Computed values

| compound | space group | system | theory | lattice strain Δd/d_0 of the (0001) planes [%] |
|---|---|---|---|---|
| YGa2 | P6/mmm | +1.2% biaxial strain parallel to (0001) | PBEsol | -1.172 |
| sudburyite (PdSb) | P63/mmc | +1% biaxial strain parallel to (0001) | PBEsol | -1.038 |